DFT results

r2SCAN + SOC run on C₁₂H₈Br₂O (No. 37) finished: valence spin splitting = 0.00 meV, conduction spin splitting = 0.00 meV
r2SCAN + SOC run on Na₂ZnPt₂O₆ (No. 12) finished: valence spin splitting = 0.00 meV, valence spin splitting coefficient α = 0.00 eV Å, conduction spin splitting = 0.00 meV, conduction spin splitting coefficient α = 0.00 eV Å
r2SCAN + SOC run on Ca₂Nb₂O₇ (calcium pyroniobate) (No. 36) finished: valence spin splitting = 0.00 meV, conduction spin splitting = 0.00 meV, conduction spin splitting coefficient α = 0.07 eV Å
r2SCAN + SOC run on C₃₂H₃₆Br₂N₄ (No. 2) finished: valence spin splitting = 0.00 meV, valence spin splitting coefficient α = 0.00 eV Å, conduction spin splitting = 0.00 meV, conduction spin splitting coefficient α = 0.00 eV Å